First-principles data

We ran DFT (PBEsol) on Ge3C (P-3m1) and found that its volume of the conventional unit cell (8 atoms) is 139.9 Å³ and its volume per atom is 17.49 Å³.
We ran DFT-LDA on ZnSiN2 (R-3m) and found that its volume of the conventional unit cell (hexagonal axes, Z = 3) is 99.87 Å³.
When Zr3PoCl7 (P1) is calculated with r2SCAN+rVV10, the volume of the conventional unit cell is 312.7 Å³, the number of formula units Z is 1 and the volume per atom is 28.43 Å³.
We ran SevenNet-0 (machine-learned potential) on vanadium tungsten silicide (VWSi4) (C2/m) and found that its volume of the conventional unit cell is 159.6 Å³ and its number of formula units Z is 2.
When potassium thallium fluoride (K3TlF4) (Pm-3m) is calculated with DFT-LDA, the volume of the conventional unit cell (8 atoms) is 145.3 Å³.
We ran BEEF-vdW on Y2C electride (R-3m) and found that its volume of the conventional unit cell (hexagonal axes) is 206.2 Å³, its number of atoms in the cell is 9 and its volume per atom is 22.91 Å³.
When KNbTeO6 (P41) is calculated with r2SCAN meta-GGA, the volume of the conventional unit cell (Z = 4) is 545.4 Å³.
We ran DFT (PBEsol) on gold silicide (Au4Si) (I-42m) and found that its volume of the conventional unit cell (Z = 2) is 175.4 Å³.
We ran SevenNet-0 (machine-learned potential) on bcc V and found that its volume of the conventional unit cell (2 atoms) is 26.97 Å³ and its volume per atom is 13.49 Å³.
We ran r2SCAN meta-GGA on Hf2TaIr intermetallic (P4/mmm) and found that its volume of the conventional unit cell is 74.16 Å³ and its number of atoms in the cell is 4.
We ran DFT (PBEsol) on SbGaN2 (P3m1) and found that its volume of the conventional unit cell is 63.20 Å³, its number of formula units Z is 1 and its volume per atom is 15.80 Å³.
When CrFeAl4 intermetallic (Cmmm) is calculated with revTPSS, the volume of the conventional unit cell is 158.3 Å³ and the number of atoms in the cell is 12.